DFT results

HSE06 predicts that V$_{2}$Ru$_{3}$Ir$_{3}$ [R$\bar{3}$m, #166] (+5.4% shear deformation between [0001] and [11$\bar{2}$0]) (remark: doubtful: the k-mesh, or the interpolation on it, may be too coarse) has an electronic DOS in a window of about ±0.2 eV centered on the Fermi energy of 0.606 states/eV per atom.

GAM gives the BaZn$_{2}$Al$_{5}$ (100) surface [Immm, #71] (4.2 Å thick film) (remark: doubtful) an electronic DOS in a window of about ±0.2 eV centered on the Fermi energy of 0.586 states/eV per atom.